{"compound": "rhombohedral Mg3Pd4As", "space_group": "R-3m", "method": "r2SCAN", "field gradient Vzz (As) [×10²¹ V/m²]": -2.46, "field gradient's asymmetry (As)": 0.00, "quadrupole coupling size (As) [MHz]": 18.5, "highest NQR line (As) [MHz]": 9.25}
{"compound": "triclinic C11H11ClN5O7Re", "space_group": "P-1", "method": "r2SCAN+rVV10", "energy above hull [meV/atom]": 465, "cohesive energy [eV/atom]": 4.77, "density [g/cm³]": 2.27, "formation energy with spin-orbit coupling [eV/atom]": -0.218}
{"compound": "tetragonal HfCr3Pt12", "space_group": "P4/mmm", "method": "r2SCAN", "states at Fermi level with spin-orbit coupling [per eV per atom]": 1.12, "cohesive energy with spin-orbit coupling [eV/atom]": 5.41}
{"compound": "orthorhombic CaSn2", "space_group": "Cmcm", "method": "r2SCAN", "lowest optical phonon at the zone centre (negative if imaginary) [cm⁻¹]": 30.85}